Calculated properties

Compound	Symmetry	Functional	Result
kyawthuite (bismuth antimonate)	-	vdW-DF3-opt2	calculated smallest valence-to-conduction band separation at the same k-point 2.71 eV
trigonal SrZn$_2$F$_6$	P$\bar{3}$1m, no. 162	GW (G₀W₀@r2SCAN)	calculated smallest valence-to-conduction band separation at the same k-point 9.47 eV; spectral weight of the quasiparticle peak at the VBM 0.81; QP weight at the CBM 0.88; calculated band gap in the presence of spin-orbit coupling 9.19 eV; calculated minimum direct band gap with spin-orbit coupling 9.46 eV
triclinic Sr$_2$B$_2$O$_5$ (strontium pyroborate)	P$\bar{1}$, no. 2	HSE06 hybrid DFT	calculated smallest valence-to-conduction band separation at the same k-point 5.94 eV; calculated band gap in the presence of spin-orbit coupling 5.77 eV
tetragonal Cu$_2$MgSnTe$_4$	I$\bar{4}$2m, no. 121	HSE06 hybrid DFT	calculated smallest valence-to-conduction band separation at the same k-point 0.83 eV; calculated band gap in the presence of spin-orbit coupling 0.61 eV
monoclinic C$_{15}$H$_{14}$N$_2$O$_4$	C2/c, no. 15	HSE06 hybrid DFT	calculated smallest valence-to-conduction band separation at the same k-point 4.67 eV; calculated band gap in the presence of spin-orbit coupling 4.67 eV
monoclinic CsPbVS$_4$	P2$_1$/m, no. 11	r2SCAN+rVV10	calculated smallest valence-to-conduction band separation at the same k-point 1.86 eV; calculated band gap in the presence of spin-orbit coupling 1.74 eV
rhombohedral ScInTe$_3$	R3m, no. 160	HSE06 hybrid DFT	calculated smallest valence-to-conduction band separation at the same k-point 1.31 eV
BaUSiO6	P42/m	HSE06 hybrid DFT	calculated smallest valence-to-conduction band separation at the same k-point 4.09 eV